Calculated properties

SrCoRhO6 [P1] | r2SCAN+U and HSE06 (remark: signs depend on the cell's orientation) | piezoelectric stress coefficient (e31): 0.21 C/m² | piezoelectric stress coefficient (e32): -0.17 C/m² | piezoelectric stress coefficient (e33): 0.07 C/m² | piezoelectric stress coefficient (e34): 0.02 C/m² | piezoelectric stress coefficient (e35): 0.00 C/m² | piezoelectric stress coefficient (e36): -0.08 C/m²
CaIr2Ge2 [I4/mmm] | PBEsol+SOC | plasma energy (a): 3.7 eV | plasma energy (c): 4.8 eV
RbTl2I3 [I4/mmm] | r2SCAN+rVV10 | computed band gap: 2.79 eV
SrPdBr6 [R-3] | SevenNet-l3i5 (machine-learned potential) | volume: 31.5 Å³/atom
Si3P2 [C2/m] | HSE06 | formation energy: -0.12 eV/atom
Fm-3m CaS(100) on Pnma YCuS2(100) | r2SCAN+rVV10 with HSE06 band edges | valence offset (film less substrate): -0.747 eV | conduction offset (film less substrate): -0.00323 eV
Hf2Rh3Sn2 [R3m] | r2SCAN | resistivity times mean free path along worst axis: 39.8 ×10⁻¹⁶ Ω m² | spin polarisation of current: 100 %
MgNb2O6 [P42/mnm], electrons | HSE06+SOC | highest power factor over relaxation time (300 K): 15 ×10¹⁰ W/(m K² s) | highest power factor over relaxation time (600 K): 30 ×10¹⁰ W/(m K² s) | highest power factor over relaxation time (900 K): 43 ×10¹⁰ W/(m K² s)